r2SCAN+rVV10 predicts that monoclinic C12H10N2O5Pb (space group Cc) has a shear modulus G of 7.3 GPa, a Young modulus of 19.6 GPa, a Poisson's coefficient ν of 0.34, a density of 2.45 g cm⁻³, an inverse volume compressibility of 19.7 GPa and a universal anisotropic index of 2.7. r²SCAN gives rhombohedral SrMgAg4Ga2 (space group R-3m) a shear modulus G of 18.6 GPa, a Young modulus of 50.5 GPa, a Poisson's coefficient ν of 0.36, a density of 6.90 g cm⁻³, an inverse volume compressibility of 54.5 GPa and a universal anisotropic index of 3.2. r²SCAN gives Zr6N5 (space group C2/m) a shear modulus G of 125 GPa, a Young modulus of 316 GPa, a Poisson's coefficient ν of 0.27, a density of 7.06 g cm⁻³, an inverse volume compressibility of 226 GPa and a universal anisotropic index of 0.09. r²SCAN predicts that Be7SiN6 (space group P-4m2) has a shear modulus G of 180 GPa and a Young modulus of 423 GPa. r²SCAN predicts that fluor-topaz (Al2SiO4F2) has a shear modulus G of 116 GPa, a Young modulus of 282 GPa, a Poisson's coefficient ν of 0.21, a density of 3.56 g cm⁻³, an inverse volume compressibility of 164 GPa and a universal anisotropic index of 0.12. Experimentally, Al2SiO4F2 (Pnma) has a Young's modulus of 300 GPa (topaz), a density of 3.56 g/cm³ (topaz, white variety) and a bulk modulus of 170.1 GPa (topaz, single crystal, 293 K, Reuss value from single-crystal elastic constants). r²SCAN predicts that trigonal Fe2Ge (space group P-3m1) has a shear modulus G of 29 GPa and a Young modulus of 83 GPa. r2SCAN+rVV10 gives elpasolite cesium sodium bismuth chloride a shear modulus G of 13 GPa and a Young modulus of 33 GPa. r²SCAN predicts that tetragonal Ca2Ni3ZnAs4 (space group P-4m2) has a shear modulus G of 38.1 GPa, a Young modulus of 101 GPa, a Poisson's coefficient ν of 0.33, a density of 6.12 g cm⁻³, an inverse volume compressibility of 97.7 GPa and a universal anisotropic index of 0.13. r2SCAN+rVV10 gives Ni2V2O7 (space group C2/m) a shear modulus G of 51 GPa and a Young modulus of 136 GPa. r²SCAN predicts that monoclinic Ti4Cu2Ga5 (space group P2/m) has a shear modulus G of 68.4 GPa, a Young modulus of 173 GPa, a Poisson's coefficient ν of 0.26, a density of 6.70 g cm⁻³ and an inverse volume compressibility of 121 GPa. r²SCAN gives Y3Au2Al (space group P4/mmm) a shear modulus G of 35.5 GPa, a Young modulus of 93.2 GPa, a Poisson's coefficient ν of 0.31, a density of 8.19 g cm⁻³, an inverse volume compressibility of 82.9 GPa and a universal anisotropic index of 0.30. r²SCAN gives hexagonal YRh6Ge3Si (space group P-6m2) a shear modulus G of 89.7 GPa, a Young modulus of 235 GPa, a Poisson's coefficient ν of 0.31, a density of 9.53 g cm⁻³, an inverse volume compressibility of 204 GPa and a universal anisotropic index of 0.15. r2SCAN+U predicts that rhombohedral NiSi(BO3)2 (space group R-3) has a shear modulus G of 126 GPa, a Young modulus of 314 GPa, a Poisson's coefficient ν of 0.25, a density of 4.20 g cm⁻³, an inverse volume compressibility of 197 GPa and a universal anisotropic index of 0.96. r²SCAN gives orthorhombic Mg6RhPt5 (space group Cmmm) a shear modulus G of 44.6 GPa, a Young modulus of 120 GPa, a Poisson's coefficient ν of 0.35, a density of 11.1 g cm⁻³, an inverse volume compressibility of 128 GPa and a universal anisotropic index of 8.5. r²SCAN predicts that tetragonal Y2Ir4CuGe3 (space group P-4m2) has a shear modulus G of 45.7 GPa, a Young modulus of 126 GPa, a Poisson's coefficient ν of 0.38, a density of 11.7 g cm⁻³, an inverse volume compressibility of 175 GPa and a universal anisotropic index of 0.19. r²SCAN gives cubic ScAg4In (space group F-43m) a shear modulus G of 40.6 GPa, a Young modulus of 107 GPa, a Poisson's coefficient ν of 0.31, a density of 8.54 g cm⁻³, an inverse volume compressibility of 96.1 GPa and a universal anisotropic index of 0.20. r2SCAN+rVV10 predicts that monoclinic C14H8N2O2 (space group P21/c) has a shear modulus G of 6.1 GPa, a Young modulus of 15.7 GPa, a Poisson's coefficient ν of 0.29, a density of 1.55 g cm⁻³, an inverse volume compressibility of 12.3 GPa and a universal anisotropic index of 3.5. r²SCAN gives orthorhombic MgAl2GeN4 (space group Pmn21) a shear modulus G of 111 GPa and a Young modulus of 278 GPa. r²SCAN gives ZnGa2TeS3 (space group P1) a shear modulus G of 28.0 GPa, a Young modulus of 70.1 GPa, a Poisson's coefficient ν of 0.25, a density of 4.34 g cm⁻³, an inverse volume compressibility of 46.8 GPa and a universal anisotropic index of 1.2. r2SCAN+rVV10 predicts that orthorhombic LaInSnBi (space group Pmmm) has a shear modulus G of 27.2 GPa, a Young modulus of 70.7 GPa, a Poisson's coefficient ν of 0.30, a density of 8.53 g cm⁻³, an inverse volume compressibility of 57.9 GPa and a universal anisotropic index of 0.44. r2SCAN+rVV10 gives monoclinic Sr4SbI5 (space group C2/m) a shear modulus G of 10.2 GPa, a Young modulus of 25.7 GPa, a Poisson's coefficient ν of 0.26, a density of 4.24 g cm⁻³, an inverse volume compressibility of 17.2 GPa and a universal anisotropic index of 1.4. r²SCAN predicts that GeSiON2 (space group Cm) has a shear modulus G of 83 GPa and a Young modulus of 202 GPa. r2SCAN+rVV10 predicts that orthorhombic SbAsS3 (space group Pnma) has a shear modulus G of 16 GPa and a Young modulus of 39 GPa. r²SCAN predicts that Sc3VRu4 (space group P4/mmm) has a shear modulus G of 78.0 GPa, a Young modulus of 204 GPa, a Poisson's coefficient ν of 0.31, a density of 7.91 g cm⁻³, an inverse volume compressibility of 176 GPa and a universal anisotropic index of 0.41.